Calculated properties

Formula & Space group & Method & Result \\
\hline
SrMgPt & #62 & r2SCAN & number of electrons in occupied 5d states per Pt atom 9.6; centre of gravity of the occupied Pt 5d states with respect to the Fermi energy -2.99 eV \\
La2Sc2O & P4/mmm & r2SCAN & number of electrons in occupied 2p states per O atom 4.8; centre of gravity of the occupied O 2p states with respect to the Fermi energy -5.33 eV \\
ScNi$_{2}$In & #194 & r2SCAN & number of electrons in occupied 5p states per In atom 2.5; centre of gravity of the occupied In 5p states with respect to the Fermi energy -3.02 eV \\
TbCoGe & #62 & r2SCAN & number of electrons in occupied 4p states per Ge atom 3.1; centre of gravity of the occupied Ge 4p states with respect to the Fermi energy -2.86 eV \\
SnGeS$_{3}$ & #14 & r²SCAN+rVV10 & number of electrons in occupied 5s states per Sn atom 1.9; centroid of the occupied Sn 5s PDOS (E$_{VBM}$ = 0) -5.20 eV; number of electrons in occupied 5p states per Sn atom 1.6; number of electrons in occupied 4s states per Ge atom 1.2; centroid of the occupied Ge 4s PDOS (E$_{VBM}$ = 0) -10.70 eV; number of electrons in occupied 4p states per Ge atom 2.2 \\
Zr$_{3}$Ga & #139 & r2SCAN & number of electrons in occupied 4d states per Zr atom 3.1; centre of gravity of the occupied Zr 4d states with respect to the Fermi energy -1.55 eV; number of electrons in occupied 4s states per Ga atom 1.2; centre of gravity of the occupied Ga 4s states with respect to the Fermi energy -6.79 eV; number of electrons in occupied 4p states per Ga atom 2.5; centre of gravity of the occupied Ga 4p states with respect to the Fermi energy -2.39 eV \\
La$_{2}$NiGa$_{8}$ & #123 & r2SCAN & number of electrons in occupied 5d states per La atom 2.6; centre of gravity of the occupied La 5d states with respect to the Fermi energy -2.69 eV; number of electrons in occupied 4f states per La atom 0.2; centre of gravity of the occupied La 4f states with respect to the Fermi energy -1.50 eV; number of electrons in occupied 3d states per Ni atom 8.8; centre of gravity of the occupied Ni 3d states with respect to the Fermi energy -2.32 eV \\
Ra$_{2}$FePuO$_{6}$ & #225 & r²SCAN+U & number of electrons in occupied 2p states per O atom 5.0; centroid of the occupied O 2p PDOS (E$_{VBM}$ = 0) -2.09 eV \\